First-principles data

Compound  Space group  Functional  Remark  Magnetic moment per formula unit [μB]
CdF<sub>5</sub>InOZn  #7  r2SCAN+rVV10  -  0.00
CsLiCoF4  P21/c  r²SCAN  another spin order may be lower  3.00
RaNi<sub>2</sub>P<sub>4</sub>  Immm, no. 71  r²SCAN  -  0.00
AlVO<sub>4</sub>  R-3, no. 148  r2SCAN+rVV10  -  0.00
Pt7Ni  Fm-3m  WC  other calculations of this phase find no net moment  1.90
Ca2MnO3  Immm  GGA-PBEsol  -  0.00
Ag<sub>4</sub>CuF<sub>5</sub>  I4/m, no. 87  r²SCAN  -  0.00
LuAgS<sub>2</sub>  I4<sub>1</sub>/amd, no. 141  HSE  -  0.00
Ca<sub>2</sub>AlVO<sub>6</sub>  P2<sub>1</sub>/c, no. 14  r²SCAN  -  0.00
Co<sub>3</sub>Ni<sub>4</sub>Sn<sub>4</sub>  P3m1, no. 156  GGA-PBEsol  -  0.33
MnPtAl  P6<sub>3</sub>/mmc, no. 194  LAK  -  4.05
LaIr<sub>3</sub>  R-3m, no. 166  r2SCAN+D4  -  0.00
Ge<sub>11</sub>Si<sub>3</sub>Se<sub>20</sub>S<sub>8</sub>  P222, no. 16  HSEsol  -  0.00
V<sub>4</sub>O<sub>5</sub>F<sub>7</sub>  P1, no. 1  r2SCAN+U  the magnetic order is undecided  3.00
Sc2CuAl3  R-3m  GGA-PBEsol  -  0.00
LiBiO<sub>3</sub>  C2/m, no. 12  r2SCAN+rVV10  -  0.00
OsHBr<sub>2</sub>Cl<sub>4</sub>  C2/m, no. 12  Hartree-Fock  another spin order may be lower  3.00
KLiSbBr<sub>6</sub>  P312, no. 149  r2SCAN+rVV10  -  0.00
BN  Fmm2, no. 42  r²SCAN  -  0.00
CrTaOF<sub>5</sub>  P1, no. 1  r2SCAN+U  -  0.00
CoOsO<sub>4</sub>  I-4, no. 82  GGA-PBE  -  1.04
Cd<sub>4</sub>Br<sub>3</sub>Cl<sub>5</sub>  P-3m1, no. 164  HSEsol  -  0.00
RbMg3Co2Tl6  P6/mmm  r²SCAN  -  0.00
MgPdUO6  P312  r²SCAN  -  0.00
FeNiF<sub>6</sub>  R-3, no. 148  DFT-LDA  other calculations of this phase find no net moment  1.98
CuPd2Te2  C2  r²SCAN  -  0.00
Sr<sub>3</sub>ZrFeRuO<sub>9</sub>  P3m1, no. 156  GGA-PBEsol  another spin order may be lower  4.00
HfTaRu<sub>2</sub>O<sub>8</sub>  C2/m, no. 12  LAK  another spin order may be lower  3.0
Ta<sub>2</sub>Nb<sub>2</sub>Ru  I4/mmm, no. 139  r²SCAN  -  0.00
NiPtF<sub>6</sub>  P312, no. 149  HSEsol  another spin order may be lower  2.0
K<sub>2</sub>PtI<sub>6</sub>  I4/m, no. 87  r2SCAN+rVV10  -  0.00
LiF  P6<sub>3</sub>/mmc, no. 194  r²SCAN  -  0.00